Formula	Symmetry	Functional	Result
Si3P4	I-42m, no. 121	r2SCAN	unit cell volume (14 atoms) 267.0 Å³
SnTiBa2Se6	P4/mmm, no. 123	PBE	unit cell volume (10 atoms) 294.1 Å³